Calculated properties

With DFT (r2SCAN), we obtain for Y6Al3O2 (I4/mmm) a unit cell volume (Z = 2) of 516.8 Å³.

With DFT (PBE), we obtain for luzonite-type InGa3As4 a cell volume of 201.2 Å³ and a number of formula units Z of 1.

With rigid-ion Morse (force field), we obtain for TiSi2O6 (C2) a unit cell volume (Z = 2) of 258.4 Å³.

Calculations on LaGeS3 (P21/c) with r2SCAN+rVV10 yield a unit-cell volume of 471.4 Å³ and a number of formula units Z of 4.

With rigid-ion Morse (force field), we obtain for MgCo3O4 (Amm2) (remark: not the ground state) a unit cell volume (16 atoms) of 200.5 Å³ and a volume per atom of 12.53 Å³.

Calculations on YRhB2 (Pnma) with DFT (r2SCAN) yield a unit-cell volume of 200.8 Å³ and a number of atoms in the cell of 16.

Calculations on Ti3MoIr2 (P-3m1) with DFT (r2SCAN) yield a cell volume (6 atoms) of 89.52 Å³.

With DFT (r2SCAN), we obtain for Y2Co3Ge (P6_3/mmc) a unit cell volume of 185.5 Å³ and a number of formula units Z of 2.

With TM, we obtain for Pt2Fe5Pd3 (P2/m) a unit cell volume (Z = 1) of 134.1 Å³ and a volume per atom of 13.41 Å³.

With OFR2, we obtain for La2Ru4Al3InB2 (I4mm) a volume of the unit cell of 408.6 Å³ and a number of formula units Z of 2.

With DFT (r2SCAN), we obtain for MoO(P2O7) (Pnma) a volume of the conventional unit cell (Z = 4) of 551.8 Å³.

Calculations on BaMgHgCl6 (P312) with r2SCAN+rVV10 yield a unit-cell volume of 255.3 Å³ and a number of atoms in the cell of 9.

Calculations on V2InC (P63/mmc) with DFT (r2SCAN) yield a unit cell volume (Z = 2) of 106.1 Å³.

With DFT (PBEsol), we obtain for HgSc4As4Se (R3m) a cell volume (hexagonal axes) of 832.9 Å³ and a number of atoms in the cell of 30.

With DFT (r2SCAN), we obtain for La2Lu3ZrGa4 (C222) a cell volume (20 atoms) of 508.9 Å³ and a volume per atom of 25.45 Å³.

Calculations on CaNaO2 (P4/mmm) with SevenNet-0 (machine-learned potential) yield a cell volume of 55.88 Å³ and a number of atoms in the cell of 4.

With hybrid DFT (HSE06), we obtain for TaNb2W3 (P4/mmm) a volume of the conventional unit cell (Z = 1) of 100.1 Å³.

Calculations on Zr3Ge2SiN8 (Pm) with PET-OMat-S (machine-learned potential) yield a volume of the conventional unit cell of 204.7 Å³ and a number of formula units Z of 1.

With DFT (PBEsol), we obtain for K2CdThTe2S2 (P2/m) a cell volume (8 atoms) of 249.6 Å³.

Calculations on Fe9Si13O29(OH)9N (P1) with r2SCAN+U+rVV10 yield a unit cell volume (Z = 1) of 864.5 Å³ and a volume per atom of 12.35 Å³.

Calculations on B3Sb2As (Imm2) with DFT (PBEsol) yield a conventional cell volume of 197.0 Å³, a number of formula units Z of 2 and a volume per atom of 16.42 Å³.

Calculations on MnNiS2O8 (P-3m1) with hybrid DFT (HSE06) yield a conventional cell volume (Z = 1) of 139.5 Å³.

With DFT (r2SCAN), we obtain for V12Al3C8 (P6_3/mcm) a volume of the conventional unit cell (Z = 2) of 495.9 Å³ and a volume per atom of 10.78 Å³.

Calculations on Mg2Cu3PtZn6 (Imm2) with SevenNet-l3i5 (machine-learned potential) yield a unit cell volume of 376.6 Å³, a number of atoms in the cell of 24 and a volume per atom of 15.69 Å³.

With DFT (r2SCAN), we obtain for La2Cu3Al (P6_3/mmc) a unit cell volume of 232.5 Å³, a number of atoms in the cell of 12 and a volume per atom of 19.38 Å³.

With r2SCAN0, we obtain for MgHgC4N4S4 (I-4) a unit cell volume (28 atoms) of 581.3 Å³.

Calculations on Ca4MgAl2 (R-3m) with DFT (r2SCAN) yield a cell volume V (hexagonal axes, 21 atoms) of 639.0 Å³.

Calculations on AgZrP2 (P4/nmm) with DFT (PBEsol) yield a volume of the unit cell (Z = 2) of 130.8 Å³.

With DFT (PBEsol), we obtain for LaIrGa3 (Fmm2) a unit-cell volume (20 atoms) of 388.8 Å³.

With DFT (r2SCAN), we obtain for ScZr4Cd (Cmmm) (remark: doubtful: it relaxed to a cell whose proportions differ from the given one's by over 8%) a cell volume (Z = 2) of 275.2 Å³.

With hybrid DFT (HSE06), we obtain for Tl6WO12 (R-3) a unit cell volume (hexagonal axes) of 767.3 Å³ and a number of formula units Z of 3.

With DFT (r2SCAN), we obtain for CaBe(CO3)2 (I-42d) a cell volume of 435.2 Å³ and a number of formula units Z of 4.